| Compound | Symmetry | Case | Functional | Result |
|---|---|---|---|---|
| TlCaIO6 | P-31c | - | r2SCAN | calculated smallest valence-to-conduction band separation at the same k-point 2.25 eV; calculated SOC-corrected band gap 2.21 eV |
| Cr3Si-type Ti₃Pt | - | point defect Au_{Ti}, substituted fraction x = 1/24 | r2SCAN | substitution energy E_sub -0.2 eV |